Computed values

optB86b-vdW gives Ag2MoO4 [Fd-3m] a lattice constant a of 9.306 Å. In experiments on Ag2MoO4 (Fd-3m), a = 9.26 Å (spinel). HSE06 hybrid DFT gives TaSbO5 [#9] a calculated least direct gap of 4.09 eV. r2SCAN meta-GGA gives WRe8C [#31] a reflectance at 58.4 nm by TDDFT of 48.1 %, a reflectance at 30.4 nm by TDDFT of 0.28 %, a depth of absorption at 58.4 nm by TDDFT of 4.2 nm and a depth of absorption at 30.4 nm by TDDFT of 31.8 nm. r2SCAN+U shifted to the HSE06 gap predicts that K3U4O12 [#166] has a refractive index at long wavelengths of 2.02, an electronic permittivity of 4.09, a refractive index at 589 nm of 2.08, a birefringence at long wavelengths of 0.003, a birefringence at 589 nm of 0.004 and a Abbe number of 24. r2SCAN meta-GGA gives Zr3IrAu2Zn3 [#189] a unscreened plasma energy of free electrons of 3.11 eV, a least unscreened plasma energy over polarisations of 2.34 eV, a lowest plasmon of 13.91 eV, a sunlight absorbed by an opaque piece of 46 %, a daylight through a 10 nm film of 21 % and a width of hyperbolic range of 0.00 eV. DFT (PBEsol) gives BaZrAs2O8 [P-3m1] an energy of formation of -2.22 eV/atom. r2SCAN meta-GGA predicts that MgZr3Ti [#12] has a colour CIELAB (L*) of 82, a colour CIELAB (a*) of 0.00, a colour CIELAB (b*) of 1 and a colour CIELAB (C*) of 1. r2SCAN meta-GGA gives YbAuSn [Imm2] a mean interband ε2 from 800 to 2500 nm of 35. r2SCAN meta-GGA predicts that BeCN2 [#122] (at T = 600 K) has a cubic forces at classical thermal displacements percent of harmonic of 20, a four phonon percent of heat carrying phonons scattering of 20 and a tunnelling percent of conductivity of 9. r2SCAN+rVV10 predicts that the (11-20) surface of CaTa4O11 [P6322] has a surface energy of 1.22 J/m2. TM predicts that Cs3OsO4 [#139] (remark: doubtful: it includes the strain energy of another functional's geometry) has an energy of formation of -1.37 eV/atom. r2SCAN+SOC gives holes in TiIrZnAl [#216] (remark: The undoped crystal's own electrons and holes change the coefficient by 10 μV/K or more up to 10¹⁹ per cm³ at 600 K and up to 10²⁰ at 900 K, and the second set's often at heavier doping and lower temperature too. Those values hang on the gap, and on giving electrons and holes the same relaxation time. HSE06 gives these bands a gap of 0.71 eV) a Seebeck coefficient at 300 K (doping 1e+18 per cm³) of 592 μV/K, a Seebeck coefficient at 300 K (doping 1e+19 per cm³) of 398 μV/K, a Seebeck coefficient at 300 K (doping 1e+20 per cm³) of 213 μV/K and a Seebeck coefficient at 300 K (doping 1e+21 per cm³) of 96 μV/K. r2SCAN with HSE06 band edges gives La on Ca's site in Ca4AsPO [I4mm] (site 2a at 0 0 0.35, in the growth that favours it most) a formation energy with Fermi level at valence band top (charge +1) of -1.30 eV and a formation energy with Fermi level at valence band top (charge 0) of 0.72 eV. r2SCAN meta-GGA gives La3Cu2Sn4 [#12] a field gradient Vzz (Cu) of 1.16 ×10²¹ V/m², a field gradient's asymmetry (Cu) of 0.05, a quadrupole coupling size (Cu) of 6.15 MHz and a highest NQR line (Cu) of 3.08 MHz. SCAN+rVV10 predicts that Tl5AuO2Se [#123] (at the lattice parameters of Cs5AuO2Se) (remark: doubtful: the gap is so narrow that the bands may be crossed or inverted) has a calculated smallest direct gap of 0.138 eV. r2SCAN meta-GGA predicts that LaZn3Si [I4mm] has an elastic constant (C11) of 151 GPa, an elastic constant (C12) of 46.8 GPa, an elastic constant (C13) of 59.0 GPa, an elastic constant (C33) of 132 GPa, an elastic constant (C44) of 74.0 GPa and an elastic constant (C66) of 56.8 GPa. r2SCAN meta-GGA gives Sc4FeGe8 [#25] a net moment of 0.00 μB/atom. r2SCAN meta-GGA predicts that Sc6SbP3S2 [#12] has an absorption of a small sphere in water (400 to 700 nm) of 12 μm²/μm³ and an absorption of a small sphere in water (700 to 1350 nm) of 12 μm²/μm³. rMS-RPBEl gives Ru2PdSi2 [#127] (remark: doubtful: it includes the strain energy of another functional's geometry) an energy of formation of -0.50 eV/atom. r2SCAN meta-GGA predicts that a (120)-oriented surface of AgZn2GaS4 [#31] has a surface energy of 0.42 J/m2. r2SCAN+rVV10 gives Pnma Co2Si(100) on P-421m AgYTe2(001) (remark: this method failed a lab check: work of separation) a work of separation of 2.02 J/m². r2SCAN+SOC gives electrons as charge carriers in Sn3F8 [#14] a Seebeck coefficient at 600 K (doping 1e+18 per cm³) of -659 μV/K, a Seebeck coefficient at 600 K (doping 1e+19 per cm³) of -462 μV/K, a Seebeck coefficient at 600 K (doping 1e+20 per cm³) of -271 μV/K and a Seebeck coefficient at 600 K (doping 1e+21 per cm³) of -105 μV/K. r2SCAN+rVV10 predicts that Fm-3m Au(100) on P4/nmm NdSF(001) (remark: this method failed a lab check: work of separation) has a work of separation of 0.954 J/m². r2SCAN meta-GGA gives IrAsTe [#198] a rms displacement along one axis at 298 K (Ir) of 0.052 Å, a rms displacement along one axis at 298 K (As) of 0.058 Å and a rms displacement along one axis at 298 K (Te) of 0.056 Å. DFT (PBEsol) gives Mg13Ag2 [#2] a density of states within about 0.4 eV of the Fermi level of 0.360 states/eV per atom. r2SCAN+rVV10 shifted to the HSE06 gap gives HoYGeI2 [P3m1] (remark: 4f levels left out) a calculated onset above band gap of 0.47 eV, an onset of direct absorption at 10 per μm of 1.02 eV, a direct absorption at 589 nm of 31 per μm and an efficiency of an ideal solar cell 0.5 μm thick by direct absorption of 10.4 %. r2SCAN+rVV10 predicts that C5H12N2O [#15] has an energy above hull of 126 meV/atom, a cohesive energy of 4.20 eV/atom and a density of 1.29 g/cm³. LAK predicts that Mg6SnO8 [#225] (ε_biax = -0.75% in the (001) plane) (remark: doubtful) has a hole mass (harmonic mean over directions) of 1.551 m_e. r2SCAN meta-GGA gives a (111)-oriented surface of Ti4Re3Pd [#123] a surface energy of 2.94 J/m2. HSE06 hybrid DFT predicts that Sr5Ca3Mn5Ti3O24 [#1] has a calculated band gap of 2.08 eV. DFT (PBEsol) predicts that Ba3Lu4O9 [#146] (uniaxially strained by -0.75% along [1-100]) (remark: without LO-TO splitting) has a top optical phonon of 674 cm-1. r2SCAN with HSE06 band edges predicts that antisite N on the F sublattice (N_F) in Ca2NF [#227] (in the growth regime where the defect forms most readily) (remark: further charges may be stable) has a formation energy with Fermi level at valence band top (charge -1) of 2.11 eV and a formation energy with Fermi level at valence band top (charge -2) of 3.46 eV.